Simulation summary

Compound, Space group, Functional, Result
Ba2Fe2N3, Cmce, r2SCAN, E_coh per atom 4.54 eV/atom; total density of states (TDOS) at EF 0.32 per eV per atom; γ_band 5.25 mJ/(mol K²); ρ_calc 5.57 g/cm^3
SnBi2Po4, R-3m, r2SCAN+rVV10, E_coh per atom 2.78 eV/atom; total density of states (TDOS) at EF 0.003 per eV per atom; γ_band 0.056 mJ/(mol K²); ρ_calc 9.10 g/cm^3; formation energy per atom including spin-orbit coupling -0.078 eV/atom
AlV3, "Pm-3n, #223", r2SCAN, E_coh per atom 4.58 eV/atom; total density of states (TDOS) at EF 0.90 per eV per atom; γ_band 8.52 mJ/(mol K²); ρ_calc 5.26 g/cm^3
SnGa2In9, "P4/mmm, #123", r2SCAN, E_coh per atom 2.48 eV/atom; total density of states (TDOS) at EF 0.43 per eV per atom; γ_band 12.2 mJ/(mol K²); ρ_calc 7.13 g/cm^3; formation energy per atom including spin-orbit coupling 0.061 eV/atom
Ti2Mn3Al, P63/mmc, r2SCAN, E_coh per atom 3.98 eV/atom; total density of states (TDOS) at EF 0.78 per eV per atom; γ_band 10.98 mJ/(mol K²); ρ_calc 5.44 g/cm^3
La3Si, Cmcm, r2SCAN, E_coh per atom 4.57 eV/atom; total density of states (TDOS) at EF 0.65 per eV per atom; γ_band 6.16 mJ/(mol K²); ρ_calc 5.63 g/cm^3
PuGeOSe2, "P2_1/m, #11", r2SCAN, E_coh per atom 4.67 eV/atom; total density of states (TDOS) at EF 0.71 per eV per atom; γ_band 8.40 mJ/(mol K²); ρ_calc 8.11 g/cm^3; formation energy per atom including spin-orbit coupling -1.674 eV/atom
Ce2MgNi2, P4/mbm, r2SCAN, E_coh per atom 4.04 eV/atom; total density of states (TDOS) at EF 1.28 per eV per atom; γ_band 15.05 mJ/(mol K²); ρ_calc 6.88 g/cm^3